First-principles data

With PBEsol+D3, we obtain for CuPt-ordered InGaSb$_{2}$ a unit cell volume (hexagonal axes) of 378.4 Å³, a number of atoms in the cell of 12 and a volume per atom of 31.54 Å³.
Calculations on Zr$_{5}$Sb$_{3}$ (space group P6$_{3}$/mcm) with GGA-PBE yield a unit cell volume (Z = 2) of 362.2 Å³.
With r²SCAN, we obtain for Mg3Ag5 (space group P4/mmm) a volume of the conventional unit cell (8 atoms) of 142.0 Å³ and a volume per atom of 17.75 Å³.
With r²SCAN, we obtain for Ga$_{2}$Al$_{2}$As$_{3}$P (space group Cmm2) a unit cell volume (16 atoms) of 354.8 Å³.
Calculations on LuRhPtAu (space group Pmmm) with r²SCAN yield a cell volume V (4 atoms) of 67.49 Å³.
Calculations on Ca$_{2}$ZnO$_{3}$ (space group P2$_{1}$/m) with HSE yield a volume of the unit cell (12 atoms) of 148.4 Å³.
With HSE, we obtain for MoWO$_{6}$ (space group P$\bar{1}$) a cell volume of 219.5 Å³, a number of formula units Z of 2 and a volume per atom of 13.72 Å³.
Calculations on Ni2PdCuIn2 (space group P-6m2) with GGA-PBEsol yield a unit cell volume of 88.05 Å³, a number of formula units Z of 1 and a volume per atom of 14.68 Å³.
With GGA-PBEsol, we obtain for Sn$_{3}$SeTe$_{2}$ (space group C2/m) a cell volume V (Z = 2) of 353.3 Å³ and a volume per atom of 29.44 Å³.
With r²SCAN, we obtain for Fe5Ir4 (space group I4/mmm) a cell volume V of 238.9 Å³ and a number of formula units Z of 2.
With PET-OMAD-S+D3(BJ) (machine-learned potential), we obtain for Si$_{2}$STe$_{2}$Se (space group Cm) a unit cell volume of 319.1 Å³ and a number of formula units Z of 2.
With rVV10, we obtain for C$_{6}$H$_{10}$O$_{3}$ (space group P3$_{2}$) (remark: doubtful: two programs disagree under rVV10) a unit-cell volume (57 atoms) of 474.6 Å³.
Calculations on NaCuH$_{2}$Se$_{2}$ (space group Pccm) with r²SCAN (remark: doubtful: it relaxed to a cell whose proportions differ from the given one's by over 8%) yield a unit cell volume (Z = 2) of 226.0 Å³.
Calculations on NiCoCl4 (space group P2/m) with r2SCAN+U yield a conventional cell volume of 119.2 Å³, a number of formula units Z of 1 and a volume per atom of 19.86 Å³.
With GGA-PBEsol, we obtain for SrLaRu$_{2}$Ge$_{2}$ (space group P4mm) a unit cell volume (Z = 1) of 131.8 Å³.
Calculations on CeRu2Si2 (space group I4/mmm) with SevenNet-0 (machine-learned potential) yield a unit-cell volume of 171.6 Å³, a number of atoms in the cell of 10 and a volume per atom of 17.16 Å³.
Calculations on YSeI (space group Pmmn) with rev-vdW-DF2 yield a cell volume (Z = 2) of 208.5 Å³.
Calculations on Cs$_{2}$NiAs$_{2}$ (space group P4/mmm) with r²SCAN yield a volume of the unit cell of 716.2 Å³ and a number of formula units Z of 4.
Calculations on LaPtAu$_{3}$ (space group Imm2) with GGA-PBEsol yield a volume of the unit cell (10 atoms) of 203.9 Å³.
Calculations on Ga$_{5}$N$_{4}$As (space group R3m) with r2SCAN+SOC yield a conventional cell volume (hexagonal axes) of 398.1 Å³ and a number of atoms in the cell of 30.
With r2SCAN+rVV10, we obtain for SnIr$_{2}$O$_{7}$ (space group P2$_{1}$/c) a unit cell volume (40 atoms) of 455.6 Å³ and a volume per atom of 11.39 Å³.
With HSE, we obtain for NbCo$_{3}$Si$_{5}$ (space group I$\bar{4}$m2) a conventional cell volume of 238.1 Å³, a number of atoms in the cell of 18 and a volume per atom of 13.23 Å³.
With GGA-PBEsol, we obtain for Co$_{2}$NiAl$_{3}$ (space group Cmmm) a conventional cell volume (Z = 2) of 137.4 Å³.
Calculations on Sr$_{2}$BeAs$_{2}$ (space group Cmc2$_{1}$) with HSE yield a unit cell volume (20 atoms) of 532.8 Å³.